{"compound": "ordered LiTa₀.₁₂₅Nb₀.₈₇₅O₃", "space_group": "R3", "system": "Mg on the Li site (Mg_Li), Wyckoff 9b, (x, y, z) = (0.17, 0.83, 0.33)", "method": "DFT-HSE06", "remark": "further charges may be stable", "ZPL position for hole capture by a center of charge 0 [eV]": 4.52, "dFC (hole capture, initial charge state 0) [eV]": 0.65, "mean phonon energy Eph for capture of a hole by the 0 charge state [meV]": 87, "Huang–Rhys factor S (lower bound, hole capture, q = 0)": 7.5, "classical energy barrier for hole capture by multiphonon emission at charge 0 [eV]": 5.69, "emission peak energy for radiative hole capture in charge state 0 [eV]": 3.86}